Calculated properties

Task: estimate the r2SCAN+U result for Mn2O3 (space group R-3).
Answer: effective density of states for holes at room temperature 5.7e+19 cm^-3, spacing between the uppermost valence band and the next one of like spin 0.00 eV and energy separation between the spin-up and spin-down valence-band maxima 1.25 eV

Q: What does DFT (r2SCAN) give for ScCmGe<sub>2</sub>O<sub>7</sub> (space group #5)?
A: The effective density of states for holes at room temperature is 4e+20 cm^-3, the spacing between the uppermost valence band and the next one of like spin is 0.04 eV and the energy separation between the spin-up and spin-down valence-band maxima is 0.96 eV.

Q: What does r2SCAN+U give for CeCrCsO<sub>4</sub> (space group #74)?
A: The effective density of states for holes at room temperature is 1.6e+20 cm^-3, the spacing between the uppermost valence band and the next one of like spin is 0.03 eV and the energy separation between the spin-up and spin-down valence-band maxima is 1.01 eV.

Q: What does r2SCAN+U give for Ni<sub>2</sub>TiO<sub>4</sub> (nickel orthotitanate) (space group #227)?
A: The effective density of states for holes at room temperature is 8e+19 cm^-3, the spacing between the uppermost valence band and the next one of like spin is 0.00 eV and the energy separation between the spin-up and spin-down valence-band maxima is 0.77 eV.

Q: What does r2SCAN+U give for Ba<sub>3</sub>MoNaO<sub>6</sub> (space group #15)?
A: The effective density of states for holes at room temperature is 5e+20 cm^-3, the spacing between the uppermost valence band and the next one of like spin is 0.00 eV and the energy separation between the spin-up and spin-down valence-band maxima is 1.58 eV.

Task: estimate the DFT (r2SCAN) result for Gd3Al4AmO12 (space group Pm).
Answer: effective density of states for holes at room temperature 3.5e+20 cm^-3, spacing between the uppermost valence band and the next one of like spin 0.03 eV and energy separation between the spin-up and spin-down valence-band maxima 2.05 eV

Q: What does r2SCAN+U+rVV10 give for WCl<sub>3</sub> (tungsten(III) chloride) (space group #1)?
A: The effective density of states for holes at room temperature is 8.7e+19 cm^-3, the spacing between the uppermost valence band and the next one of like spin is 0.16 eV and the energy separation between the spin-up and spin-down valence-band maxima is 0.08 eV.

Q: What does r2SCAN+U give for Ca<sub>2</sub>NiO<sub>8</sub>Ta<sub>2</sub> (space group #15)?
A: The effective density of states for holes at room temperature is 2.1e+20 cm^-3, the spacing between the uppermost valence band and the next one of like spin is 0.00 eV and the energy separation between the spin-up and spin-down valence-band maxima is 0.26 eV.

Task: estimate the r2SCAN+U result for Cs2LiVF6 (space group C2/m).
Answer: effective density of states for holes at room temperature 1.2e+21 cm^-3 and spacing between the uppermost valence band and the next one of like spin 0.00 eV

Q: What does r2SCAN+U+rVV10 give for Br<sub>6</sub>InTiV (space group #5)?
A: The effective density of states for holes at room temperature is 4.5e+19 cm^-3, the spacing between the uppermost valence band and the next one of like spin is 0.17 eV and the energy separation between the spin-up and spin-down valence-band maxima is 0.31 eV.

Q: What does DFT (r2SCAN) give for CdCrO<sub>6</sub>Pu (space group #163)?
A: The effective density of states for holes at room temperature is 1.2e+20 cm^-3, the spacing between the uppermost valence band and the next one of like spin is 0.00 eV and the energy separation between the spin-up and spin-down valence-band maxima is 1.29 eV.

Task: estimate the DFT (r2SCAN) result for Ba<sub>6</sub>NSn<sub>2</sub> (space group #14).
Answer: effective density of states for holes at room temperature 4.6e+18 cm^-3 and spacing between the uppermost valence band and the next one of like spin 0.01 eV

Task: estimate the r2SCAN+U result for Fe<sub>5</sub>Li<sub>5</sub>O<sub>24</sub>Si<sub>7</sub> (space group #1).
Answer: effective density of states for holes at room temperature 2.3e+20 cm^-3, spacing between the uppermost valence band and the next one of like spin 0.16 eV and energy separation between the spin-up and spin-down valence-band maxima 0.18 eV

Q: What does r2SCAN+U give for F<sub>6</sub>GaTi (space group #2)?
A: The effective density of states for holes at room temperature is 1.9e+21 cm^-3.

Task: estimate the DFT (r2SCAN) result for monoclinic potassium hexacyanoferrate(III) (space group #14).
Answer: effective density of states for holes at room temperature 9.7e+20 cm^-3, spacing between the uppermost valence band and the next one of like spin 0.00 eV and energy separation between the spin-up and spin-down valence-band maxima 0.59 eV

Task: estimate the r2SCAN+rVV10 result for Cs2NpI2Br4 (space group I4/mmm).
Answer: effective density of states for holes at room temperature 2.2e+20 cm^-3, spacing between the uppermost valence band and the next one of like spin 0.02 eV and energy separation between the spin-up and spin-down valence-band maxima 0.22 eV

Q: What does DFT (r2SCAN) give for CaO<sub>6</sub>RhTe (space group #149)?
A: The effective density of states for holes at room temperature is 5.2e+19 cm^-3, the spacing between the uppermost valence band and the next one of like spin is 0.36 eV and the energy separation between the spin-up and spin-down valence-band maxima is 0.25 eV.

Task: estimate the DFT (r2SCAN) result for Mg<sub>2</sub>N<sub>4</sub>NpSc (space group #10).
Answer: effective density of states for holes at room temperature 3.3e+20 cm^-3, spacing between the uppermost valence band and the next one of like spin 0.59 eV and energy separation between the spin-up and spin-down valence-band maxima 1.00 eV

Task: estimate the r2SCAN+U result for Ni<sub>15</sub>O<sub>28</sub> (space group #2).
Answer: effective density of states for holes at room temperature 1.9e+20 cm^-3, spacing between the uppermost valence band and the next one of like spin 0.02 eV and energy separation between the spin-up and spin-down valence-band maxima 0.56 eV

Task: estimate the r2SCAN+U result for Na2CrF4 (space group P21/c).
Answer: effective density of states for holes at room temperature 6.9e+20 cm^-3 and spacing between the uppermost valence band and the next one of like spin 0.00 eV

Q: What does DFT (r2SCAN) give for Pr<sub>2</sub>S<sub>5</sub>U (space group #62)?
A: The effective density of states for holes at room temperature is 9.9e+19 cm^-3, the spacing between the uppermost valence band and the next one of like spin is 0.00 eV and the energy separation between the spin-up and spin-down valence-band maxima is 1.06 eV.

Q: What does r2SCAN+rVV10 give for Ba<sub>3</sub>S<sub>7</sub>V<sub>2</sub> (space group #173)?
A: The effective density of states for holes at room temperature is 2.1e+20 cm^-3, the spacing between the uppermost valence band and the next one of like spin is 0.00 eV and the energy separation between the spin-up and spin-down valence-band maxima is 0.76 eV.

Q: What does r2SCAN+U give for Li5Ni3Sn2O10 (space group P-1)?
A: The effective density of states for holes at room temperature is 1.9e+20 cm^-3, the spacing between the uppermost valence band and the next one of like spin is 0.11 eV and the energy separation between the spin-up and spin-down valence-band maxima is 0.62 eV.

Task: estimate the DFT (r2SCAN) result for Bi<sub>15</sub>CaO<sub>48</sub>Ti<sub>12</sub> (space group #1).
Answer: effective density of states for holes at room temperature 1.1e+20 cm^-3, spacing between the uppermost valence band and the next one of like spin 0.03 eV and energy separation between the spin-up and spin-down valence-band maxima 0.03 eV

Q: What does r2SCAN+U give for Mn<sub>5</sub>O<sub>8</sub>V (space group #12)?
A: The effective density of states for holes at room temperature is 8.9e+19 cm^-3, the spacing between the uppermost valence band and the next one of like spin is 0.08 eV and the energy separation between the spin-up and spin-down valence-band maxima is 0.08 eV.

Task: estimate the r2SCAN+rVV10 result for Cl<sub>6</sub>Cs<sub>2</sub>NaNp (space group #87).
Answer: effective density of states for holes at room temperature 1.1e+21 cm^-3 and spacing between the uppermost valence band and the next one of like spin 0.10 eV

Q: What does r2SCAN+U give for CrF<sub>6</sub>GaIn (space group #5)?
A: The effective density of states for holes at room temperature is 1.2e+21 cm^-3, the spacing between the uppermost valence band and the next one of like spin is 0.87 eV and the energy separation between the spin-up and spin-down valence-band maxima is 1.56 eV.

Task: estimate the DFT (r2SCAN) result for KNpO<sub>3</sub> (space group #62).
Answer: effective density of states for holes at room temperature 9.6e+20 cm^-3, spacing between the uppermost valence band and the next one of like spin 0.00 eV and energy separation between the spin-up and spin-down valence-band maxima 1.58 eV

Q: What does r2SCAN+rVV10 give for VSe2 (space group P-6m2)?
A: The effective density of states for holes at room temperature is 4.2e+19 cm^-3, the spacing between the uppermost valence band and the next one of like spin is 0.00 eV and the energy separation between the spin-up and spin-down valence-band maxima is 0.03 eV.

Task: estimate the r2SCAN+rVV10 result for NpRb<sub>3</sub>Te<sub>8</sub>Y<sub>3</sub> (space group #166).
Answer: effective density of states for holes at room temperature 4.8e+19 cm^-3, spacing between the uppermost valence band and the next one of like spin 0.00 eV and energy separation between the spin-up and spin-down valence-band maxima 0.06 eV

Task: estimate the DFT (r2SCAN) result for Ca<sub>11</sub>Fe<sub>2</sub>N<sub>10</sub> (space group #8).
Answer: effective density of states for holes at room temperature 7.6e+19 cm^-3, spacing between the uppermost valence band and the next one of like spin 0.37 eV and energy separation between the spin-up and spin-down valence-band maxima 0.08 eV

Task: estimate the DFT (r2SCAN) result for K<sub>3</sub>Np<sub>2</sub>S<sub>6</sub>Ti (space group #12).
Answer: effective density of states for holes at room temperature 3.7e+19 cm^-3, spacing between the uppermost valence band and the next one of like spin 0.08 eV and energy separation between the spin-up and spin-down valence-band maxima 2.00 eV